{"formula": "baddeleyite-type HfO₂", "case": "(Fᵢ + Lu_{Hf}) complex", "xc": "PBE0", "remark": "the host may rearrange around Lu_Hf–F_i(-1); Lu_Hf–F_i can rearrange into a lower defect", "(2-/-) level relative to the valence band maximum [eV]": 2.01}
{"formula": "tetragonal Au₂SrS₂", "sg": "I4₁/amd, #141", "case": "Au_{Sr} center", "xc": "DD-RSH-CAM", "(-/+) level relative to the valence band maximum [eV]": 0.92, "(-/+) level's depth below the conduction band minimum [eV]": 2.04}
{"formula": "monoclinic Rh₂Ti₂SbAs", "sg": "Pm, #6", "case": "O_{As} center, on the 1a site, fractional coordinates 0.25, 0, 0.24", "xc": "HSE06", "(2-/-) level relative to the valence band maximum [eV]": 0.78, "(2-/-) level's depth below the conduction band minimum [eV]": 0.72, "(3-/2-) level relative to the valence band maximum [eV]": 1.15, "(3-/2-) level's depth below the conduction band minimum [eV]": 0.35}
{"formula": "α-Al2O3", "sg": "R-3c", "case": "C on Al's site next to a vacancy of Al", "xc": "HSE06", "remark": "C_Al–v_Al(-3) may not be converged", "(3-/2-) level relative to the valence band maximum [eV]": 6.19, "(3-/2-) level's depth below the conduction band minimum [eV]": 1.92}
{"formula": "monoclinic SrSeO₃", "sg": "P2₁/m, #11", "case": "F_{O} center, atomic position 2e: 0.83, 0.25, 0.89", "xc": "r2SCAN with HSE06 band edges", "(0/+) level relative to the valence band maximum [eV]": 2.70, "(0/+) level's depth below the conduction band minimum [eV]": 2.45, "(-/0) level relative to the valence band maximum [eV]": 2.91, "(-/0) level's depth below the conduction band minimum [eV]": 2.24}
{"formula": "triclinic Nb₂Li₈O₉", "sg": "P1̄, #2", "case": "Liᵢ center", "xc": "r2SCAN with HSE06 band edges", "remark": "further charges may be stable", "(0/+) level relative to the valence band maximum [eV]": 4.25, "(0/+) level's depth below the conduction band minimum [eV]": 0.69}
{"formula": "cubic TaAg₃S₄", "sg": "P4̄3m, #215", "case": "Ta_{Ag} center", "xc": "r2SCAN+rVV10 with HSE06 band edges", "remark": "further charges may be stable", "(0/+) level relative to the valence band maximum [eV]": 1.06, "(0/+) level's depth below the conduction band minimum [eV]": 1.72, "(-/0) level relative to the valence band maximum [eV]": 2.50, "(-/0) level's depth below the conduction band minimum [eV]": 0.27}
{"formula": "Zr5Ti7O24", "sg": "Pc", "case": "Eu on Zr's site, site 2a at 0.78 0.25 0.72", "xc": "r2SCAN with HSE06 band edges", "remark": "further charges may be stable", "(2-/-) level relative to the valence band maximum [eV]": 3.62, "(2-/-) level's depth below the conduction band minimum [eV]": 1.22}